First-principles data

When Sr$_{2}$ZnRuO$_{5}$ in Cmc2$_{1}$, orthorhombic is calculated with r2SCAN, the bulk modulus is 94 GPa.
When CaMgPH in P6$_{3}$mc, hexagonal is calculated with HSE06, the calculated band gap is 2.03 eV.
When SrRu$_{2}$Al$_{2}$B in P4/mmm, tetragonal is calculated with r2SCAN, the interband ε2 (0.5 eV) is 15, the interband ε2 (0.75 eV) is 26, the interband ε2 (1 eV) is 20, the interband ε2 (1.25 eV) is 14, the interband ε2 (1.5 eV) is 8.2 and the interband ε2 (2 eV) is 9.9.
We ran r2SCAN+rVV10 on KTlHgSnTe$_{4}$ in I222, orthorhombic (absolute temperature 300 K) and found that its lattice thermal conductivity within one 100 nm grain (a) is 0.41 W/(m K), its lattice thermal conductivity within one 100 nm grain (b) is 0.27 W/(m K) and its lattice thermal conductivity within one 100 nm grain (c) is 0.25 W/(m K).
We ran r2SCAN with HSE06 band edges on monoclinic Ga$_{2}$S$_{3}$ (remark: only lower bounds) and found that its p type limit above valence band is 0.15 eV and its n type limit below conduction band is 0.21 eV.
When C$_{10}$H$_{12}$N$_{2}$O$_{10}$Zn$_{2}$ in P2$_{1}$/c, monoclinic is calculated with r2SCAN+rVV10, the energy above hull is 145 meV/atom, the cohesive energy is 4.80 eV/atom and the density is 2.17 g/cm³.
We ran r2SCAN on EuPd$_{2}$Al$_{3}$ in P6/mmm, hexagonal and found that its formation energy is -0.80 eV/atom.
When lapieite (CuNiSbS$_{3}$) is calculated with AMSET without the carriers' screening of phonons (r2SCAN's bands fitted to HSE06's, with spin-orbit coupling), the share of polar phonons in the pure crystal's scattering of electrons at 600 K is 89 %, the ratio of the best axis's peak power factor with electrons at 600 K by AMSET to the worst axis's at that doping is 2.1, the peak power factor with electrons at 600 K by AMSET along the best axis is 36.5 μW/(cm K²), the conductivity with 10¹⁹ electrons per cm³ at 600 K by AMSET is 10 S/cm and the mobility with 10¹⁹ electrons per cm³ at 600 K by AMSET is 6 cm²/(V s).